First-principles data

At the r²SCAN level, the (100) surface of TiMnPt2 in I4/mmm shows a work function of 4.43 eV.

In experiments on WN (phase not stated), the work function is 5 eV (capacitor top electrode material). At the r²SCAN level, a (001) slab of monoclinic WN in #8 (W-terminated, with N beneath) shows a work function of 4.07 eV.

At the r²SCAN level, a (01-12) slab of rhombohedral Pd$_3$Te$_2$ in #155 (terminated by a half layer of Pd, with Pd and Te beneath) shows a work function of 4.79 eV.

According to r²SCAN, a (100) slab of tetragonal Rh$_2$IrGa$_3$ in #123 (terminated by a half layer of Ga, with Rh$_2$Ir beneath) has a work function of 4.41 eV.